Calculated properties

Task: estimate the hybrid DFT (HSE06) result for Np2Rh2Sn [P4/mbm, #127].
Answer: DOS near E_F (about ±0.2 eV) 0.564 states/eV per atom, spin polarization ratio near the Fermi energy 41.30 % and highest spin moment of any atom 3.398 μB

Q: What does HSE06 + spin-orbit coupling give for mobile electrons in Ga2SeS2 [Imm2, #44]?
A: The (PF/τ)_max (300 K, abs(S) ≥ 100 μV/K) is 2.0 ×10¹⁰ W/(m K² s), the (PF/τ)_max (600 K, abs(S) ≥ 100 μV/K) is 11 ×10¹⁰ W/(m K² s) and the (PF/τ)_max (900 K, abs(S) ≥ 100 μV/K) is 37 ×10¹⁰ W/(m K² s).

Q: What does DFT (r2SCAN) give for Nb12Ga3Si [Pmmm, #47]?
A: The principal component of the electric field gradient at the silicon site is -0.50 ×10²¹ V/m² and the quadrupole asymmetry parameter for silicon is 0.47.

Task: estimate the DFT (r2SCAN) result for La2Pd3GaSi4 [P-4m2, #115].
Answer: imaginary part of the interband dielectric function at 3 eV 13 and imaginary part of the interband dielectric function at 5 eV 8.2

Q: What does DFT (r2SCAN) give for La2Ni4ZnSi3 [P4mm, #99]?
A: The volumetric mass density is 6.64 g/cm3, the cohesive energy (E_coh) is 4.84 eV per atom and the electronic DOS g(E_F) is 0.718 per eV per atom.

Task: estimate the DFT (r2SCAN) result for YPt2Si2 [I4/mmm, #139].
Answer: distance between nearest silicon atoms 2.33 Å, nearest-neighbour Pt–Si distance 2.45 Å and nearest-neighbour Y–Si distance 3.17 Å

Q: What does r2SCAN+rVV10 give for CsK2VSe4 [I-42m, #121]?
A: The volume is 36.1 A^3/atom.

Task: estimate the Boltzmann equation in PET-MAD, on a structure that the potential relaxed and DFT didn't result for PbBi6O12 [P-1, #2] (temperature: 300).
Answer: relative coherence contribution to the lattice thermal conductivity at 300 K (BTE, machine-learned potential) 55.79 %, four-phonon scattering fraction for heat-carrying phonons at 300 K (BTE, MLIP) 13.1 %, phonon MFP at 50% of cumulative κ_L at 300 K from the Boltzmann transport equation with an MLIP 9.9 nm, κ_lat (a axis, 300 K, MLIP-BTE) 0.99 W/(m·K), MLIP-BTE κ_l ∥ b at 300 K 1.15 W/(m·K) and lattice thermal conductivity along the c axis at 300 K (BTE, MLIP) 0.88 W/(m·K)

Q: What does DFT (r2SCAN) give for MgCoZn [Imma, #74]?
A: The absolute value of the nuclear quadrupole coupling constant of cobalt is 22.0 MHz, the highest nuclear quadrupole resonance frequency of cobalt is 4.44 MHz, the principal component of the electric field gradient at the zinc site is -9.43 ×10²¹ V/m², the quadrupole asymmetry parameter for zinc is 0.44, the absolute value of the nuclear quadrupole coupling constant of zinc is 27.8 MHz and the highest nuclear quadrupole resonance frequency of zinc is 8.06 MHz.

Q: What does DFT-PBEsol give for Ca5STe4 [I-4m2, #119]?
A: The lowest zone-center optical phonon frequency (negative if imaginary) is 23.22 cm-1, the average electronic part of the relative permittivity is 4.958, the orientationally averaged refractive index in the long-wavelength limit is 2.227 and the double refraction (n_e − n_o) is -0.042.

Q: What does DFT (r2SCAN) give for Sc4CTe2Se [P2/m]?
A: The ρ × λ (worst axis) is 53.3 ×10⁻¹⁶ Ω m².

Task: estimate the r2SCAN+U+rVV10 shifted to the HSE06 gap result for CsHgNiCl6 [C2, #5].
Answer: calculated absorption onset relative to the band gap 0.07 eV, lowest photon energy with direct absorption coefficient α_dir ≥ 10 μm⁻¹ 0.91 eV, direct optical absorption coefficient α at λ = 589 nm 7.3 per μm and ideal PCE at 0.5 μm absorber thickness (direct transitions only) 22.9 %

Q: What does r2SCAN+rVV10 give for tetragonal CdZnTe2 (100) [zincblende (110)] on hexagonal CdS (10-10)?
A: The work of separation W_sep is 0.319 J m⁻², the shortest interatomic distance across the interface is 2.58 Å and the interface dipole Δ is -0.489 eV.

Q: What does DFT (r2SCAN) give for Cs2PbGe [I-42d, #122]?
A: The volumetric mass density is 5.16 g/cm3, the formation energy with respect to competing phases is 17 meV atom⁻¹ and the cohesive energy (E_coh) is 2.36 eV per atom.

Q: What does DFT-PBEsol give for the point defect Sb_Se in Sr5Se4Te [I4/m, #87] (1-in-16 replacement)?
A: The net spin magnetic moment per cell is 1 μB and the highest spin moment of any atom is 0.435 μB.

Task: estimate the r2SCAN shifted to the HSE06 gap result for K3MnH5 [I4/mcm, #140].
Answer: n(0) 1.65, high-frequency dielectric constant ε_∞ 2.73, n at 589 nm 1.70, birefringence in the long-wavelength limit 0.005, Δn at 589 nm 0.001 and Abbe value 20